First-principles data

1. Au(SeO3)Cl in P-1, No. 2: r2SCAN+rVV10 hole mass (at 6° from the normal to the bc plane) 2.0 m_e, hole mass (at 6° from b) 9.1 m_e, hole mass (at 2° from the normal to the ab plane) 15 m_e
2. KIn3Al4Se8 in P1: HSE06 computed least direct gap 1.99 eV, computed band gap with spin-orbit coupling 1.73 eV
3. Cd3Zn3S2Se4 in P3m1, No. 156: r2SCAN lowest optical phonon at the zone centre (negative if imaginary) 25.22 cm⁻¹, mean lattice thermal conductivity at 300 K 5.200 W/(m K), lattice thermal conductivity across the c axis at 300 K 5.779 W/(m K), mean lattice thermal conductivity at 300 K with a single isotope of each element 5.327 W/(m K)
4. Sr3Si2As4 in C2/c, No. 15, N_As defect, site 8f at 0.25 0.2 0.28, in the growth that favours it most: r2SCAN+rVV10 with HSE06 band edges formation energy with Fermi level in mid gap 1.82 eV
5. Ba2GaAsO in P2_1/m, No. 11, at 600 K: r2SCAN+rVV10 frequency below which heat is carried (50%) 38 cm-1, frequency below which heat is carried (90%) 109 cm-1
6. Ce5Ta2O12 in C2/m, No. 12: r2SCAN+U field gradient Vzz (Ta) -22.4 ×10²¹ V/m², field gradient's asymmetry (Ta) 0.36, quadrupole coupling size (Ta) 1715 MHz, highest NQR line (Ta) 363 MHz
7. Sc3CoIn2 in P4/mmm, +2.4% biaxial strain in the (110) plane, other dimensions held: BEEF-vdW (remark: doubtful) energy relative to the unstrained cell 11.80 meV/atom
8. CrMnCoSi in F-43m, No. 216, Cr_Co^{0} defect, 32-atom cell: r2SCAN+rVV10 (remark: doubtful: the run may have ended in a false, metastable or unconverged electronic or spin state) density of states within about 0.4 eV of the Fermi level 0.450 states/eV per atom, spin polarisation near the Fermi level 29.63 %, net spin moment of the cell 60.94 μB, largest spin moment on one atom 3.527 μB
9. Heusler MnCo2Si, +1.5% biaxial strain in the (110) plane: v2-sregTM computed band gap 0.00 eV; vs measured: unstrained MnCo2Si (full-Heusler, Fm-3m): band gap = 0 eV (metallic, no gap)
10. 2H-MoS2, Se_S–Re_Mo complex: r2SCAN lowest energy found relative to the nearest pair (charge +1, 3.98 Å apart) 0.01 eV, lowest energy found relative to the nearest pair (charge +1, 4.61 Å apart) 0.05 eV, lowest energy found relative to the nearest pair (charge +1, 5.08 Å apart) 0.01 eV
11. Mo2TeSe3 in P3m1: strained cells' levels (r2SCAN, without spin-orbit coupling) electrons' deformation potential 2.8 eV
12. C13H11ClCuN3 in Cmc2_1, No. 36, O_Cl defect: r2SCAN+rVV10 with HSE06 band edges (remark: further charges may be stable) unpaired electrons (charge 0) 1, unpaired electrons (charge -1) 0.00